DFT results

r2SCAN gives ScPt2Si2 (I4/mmm) (on the lattice of ScNi2Si2) a lowest Γ-point phonon frequency excluding acoustic modes (imaginary reported as negative) of 89.03 cm-1.
HSE06 predicts that InB3N2Sb2 (#115) has a lowest Γ-point phonon frequency excluding acoustic modes (imaginary reported as negative) of -550.8 cm-1.
PBEsol gives Ta2SiC (#194) a lowest Γ-point phonon frequency excluding acoustic modes (imaginary reported as negative) of 84.02 cm-1, a ρab (phonon-limited, 300 K) of 17.23 μΩ cm, a ρph(300 K) along c of 12.65 μΩ cm, a λe-ph of 0.350 and a mean free path of electrons at room temperature of 9.882 nm.
GFN1-xTB (tight binding) predicts that In4P3Sb (#215) has a lowest Γ-point phonon frequency excluding acoustic modes (imaginary reported as negative) of 23.14 cm-1.
HSE06 predicts that Rh2WMg (#123) (under biaxial strain of +1.5% in the (100) plane) has a lowest Γ-point phonon frequency excluding acoustic modes (imaginary reported as negative) of 124.6 cm-1.
SOGGA predicts that InGaSb2 (P-4m2) has a lowest Γ-point phonon frequency excluding acoustic modes (imaginary reported as negative) of 32.27 cm-1.
HSE06 gives CoSi (Pnma) (-0.5% uniaxial strain along [010]) a lowest Γ-point phonon frequency excluding acoustic modes (imaginary reported as negative) of 140.8 cm-1.
PBEsol predicts that fluorite-type purple plague (+2.4% biaxial strain in (001), no Poisson relaxation) has a lowest Γ-point phonon frequency excluding acoustic modes (imaginary reported as negative) of 204.0 cm-1.
SevenNet-l3i5 (machine-learned potential) gives WSiC2 (P63mc) a lowest Γ-point phonon frequency excluding acoustic modes (imaginary reported as negative) of 46.00 cm-1.
GFN1-xTB (tight binding) predicts that Ga5P4Sb (#160) has a lowest Γ-point phonon frequency excluding acoustic modes (imaginary reported as negative) of 28.23 cm-1.
HSE06 gives AlCu (#191) (in the unit cell of NiAl) a lowest Γ-point phonon frequency excluding acoustic modes (imaginary reported as negative) of 36.05 cm-1.
LDA gives AlGe2Sb (I-42d) (+1.6% biaxial strain in the (001) plane) a lowest Γ-point phonon frequency excluding acoustic modes (imaginary reported as negative) of 62.76 cm-1.
PBEsol gives Ga5In3As8 (P3m1) a lowest Γ-point phonon frequency excluding acoustic modes (imaginary reported as negative) of 24.80 cm-1.
LDA gives SiSSe (#12) (under 2 GPa pressure) (remark: doubtful: it relaxed to a cell whose proportions differ from the given one's by over 8%) a lowest Γ-point phonon frequency excluding acoustic modes (imaginary reported as negative) of 78.99 cm-1.
r2SCAN gives ZnGa4P4S (R3m) a lowest Γ-point phonon frequency excluding acoustic modes (imaginary reported as negative) of 57.55 cm-1.
r2SCAN predicts that Ca6S5Se (#12) (under 8 GPa pressure) has a lowest Γ-point phonon frequency excluding acoustic modes (imaginary reported as negative) of 139.8 cm-1, a one-third of the trace of the high-frequency dielectric tensor of 4.940 and a polarization-averaged long-wavelength refractive index of 2.223.